Calculated properties

r²SCAN+rVV10 gives CuF12Ta2 (No. 2) a vibrational entropy (50 K) of 46 J/(mol K), a vibrational entropy (100 K) of 129 J/(mol K), a vibrational entropy (200 K) of 278 J/(mol K), a vibrational entropy (298 K) of 390 J/(mol K), a vibrational entropy (600 K) of 622 J/(mol K) and a vibrational entropy (1000 K) of 807 J/(mol K).
r2SCAN meta-GGA gives O4PdV (No. 109) a vibrational entropy (50 K) of 4.2 J/(mol K), a vibrational entropy (100 K) of 19.2 J/(mol K), a vibrational entropy (200 K) of 60.0 J/(mol K), a vibrational entropy (298 K) of 99.0 J/(mol K), a vibrational entropy (600 K) of 186.6 J/(mol K) and a vibrational entropy (1000 K) of 259.2 J/(mol K).
r2SCAN meta-GGA gives ordered YGa0.75Al0.25 (No. 25) an energy above hull of 2 meV/atom, a cohesive energy of 4.27 eV/atom, a states at Fermi level of 0.56 per eV per atom, an unenhanced Sommerfeld coefficient of 2.64 mJ/(mol K²) and a density of 5.06 g/cm³.
r²SCAN+rVV10 gives Gd4BCl5 (C2/m) an energy above hull of 0.0 meV/atom, a cohesive energy of 4.97 eV/atom, a states at Fermi level of 0.06 per eV per atom, an unenhanced Sommerfeld coefficient of 1.5 mJ/(mol K²) and a density of 5.44 g/cm³.